According to r2SCAN+rVV10, Pb$_{7}$GeS$_{8}$ (P2$_{1}$3) has a unit cell volume (64 atoms) of 1644 Å³.

At the r2SCAN level, Ca2Mg4NiSe7 (R-3m) shows a unit cell volume (hexagonal axes) of 900.1 Å³ and a number of atoms in the cell of 42.

At the LDA level, Pd$_{6}$GeSi$_{2}$ (P$\bar{6}$2m) shows a volume of the conventional unit cell (Z = 1) of 125.1 Å³.

At the LDA level, YTaC2 (R-3m) shows a unit cell volume (hexagonal axes, Z = 3) of 151.1 Å³.

At the PBEsol level, NaIF$_{6}$ (R$\bar{3}$m) shows a volume of the unit cell (hexagonal axes, 24 atoms) of 417.4 Å³.

At the r2SCAN level, Na$_{3}$AlB$_{2}$O$_{6}$ (P$\bar{1}$) shows a cell volume of 119.9 Å³ and a number of atoms in the cell of 12.

At the vdW-DF3-opt2 level, Al$_{5}$Ga (P$\bar{3}$m1) shows a volume of the unit cell (6 atoms) of 100.2 Å³ and a volume per atom of 16.70 Å³.

At the MACE-MPA-0 (machine-learned potential) level, GaPtMg (I4mm) shows a unit cell volume of 97.77 Å³ and a number of formula units Z of 2.

At the PET-MAD-S 1.6 (machine-learned potential) level, BiSnPd$_{4}$ (F$\bar{4}$3m) shows a unit cell volume of 441.7 Å³ and a number of atoms in the cell of 24.

According to LDA, Heusler InCu$_{2}$Zr has a cell volume V of 246.5 Å³ and a number of atoms in the cell of 16.

According to PBEsol, HgZnSe2 (P3m1) has a volume of the unit cell (4 atoms) of 101.9 Å³ and a volume per atom of 25.49 Å³.

According to GFN1-xTB (tight binding), Al$_{2}$InPAs$_{2}$ (Imm2) has a unit cell volume (12 atoms) of 274.2 Å³ and a volume per atom of 22.85 Å³.

According to r2SCAN, CaPbMg14Te16 (P-4m2) has a unit cell volume (Z = 1) of 1126 Å³ and a volume per atom of 35.18 Å³.

According to LDA, In$_{4}$Ag$_{2}$Sc (P4/mmm) has a volume of the conventional unit cell of 145.2 Å³, a number of formula units Z of 1 and a volume per atom of 20.75 Å³.

According to HSE06, CsGeSbBr$_{6}$ (P312) has a volume of the conventional unit cell of 377.2 Å³ and a number of atoms in the cell of 9.

At the EAM (force field) level, Pt (Fm-3m) shows a unit-cell volume (4 atoms) of 60.24 Å³ and a volume per atom of 15.06 Å³.

At the HSE06 level, CoSnF6 (R-3) shows a unit-cell volume (hexagonal axes) of 350.0 Å³, a number of formula units Z of 3 and a volume per atom of 14.58 Å³.

At the r2SCAN level, Ta6C3N (R3) shows a unit cell volume (hexagonal axes, Z = 3) of 379.5 Å³.

At the MACE-MPA-0 (machine-learned potential) level, InTi$_{3}$O (Pm$\bar{3}$m) shows a unit cell volume of 73.96 Å³ and a number of atoms in the cell of 5.

At the PBEsol level, TaZn$_{2}$N$_{3}$ (Cmc2$_{1}$) shows a volume of the conventional unit cell of 298.3 Å³ and a number of atoms in the cell of 24.

According to LDA, B2 CuSc has a unit cell volume of 31.58 Å³ and a number of formula units Z of 1.

According to r2SCAN, SrCrTiO6 (P-1) has a unit cell volume of 246.1 Å³ and a number of formula units Z of 2.

According to r2SCAN, Mg$_{5}$BaAs$_{4}$ (P$\bar{3}$m1) has a unit-cell volume (Z = 1) of 240.1 Å³ and a volume per atom of 24.01 Å³.

At the MACE-MPA-0 (machine-learned potential) level, MnCr$_{3}$Ta$_{2}$ (R$\bar{3}$m) shows a cell volume (hexagonal axes) of 245.9 Å³ and a number of formula units Z of 3.

According to r2SCAN, Ta4OsAu2 (I4/mmm) has a cell volume (Z = 2) of 239.3 Å³.

At the r2SCAN level, LaTaSi2N4S (P-6c2) shows a volume of the unit cell (Z = 6) of 816.5 Å³.

According to PBEsol, FeV (Cmmm) has a unit cell volume (4 atoms) of 46.45 Å³ and a volume per atom of 11.61 Å³.

At the r2SCAN level, GaOs (Pm$\bar{3}$m) shows a unit-cell volume of 27.50 Å³, a number of atoms in the cell of 2 and a volume per atom of 13.75 Å³.

At the PBEsol level, Zn$_{2}$RhSc (I4/mmm) shows a volume of the conventional unit cell of 118.9 Å³, a number of formula units Z of 2 and a volume per atom of 14.86 Å³.

At the r2SCAN+D4 level, CsLaSeTe (R3m) shows a volume of the conventional unit cell (hexagonal axes, 12 atoms) of 474.9 Å³ and a volume per atom of 39.57 Å³.

According to PBEsol, inverse trirutile Mn$_{2}$TeO$_{6}$ (P4$_{2}$/mnm) has a volume of the conventional unit cell of 189.1 Å³ and a number of formula units Z of 2.

At the PBE level, tantalum monophosphide (P$\bar{6}$m2) shows a unit cell volume (Z = 1) of 31.93 Å³.